Calculated properties

Fe<sub>4</sub>ZrHf (P-3m1) by MACE-MPA-0 (machine-learned potential) -> volume of the conventional unit cell 173.7 Å³, number of formula units Z 2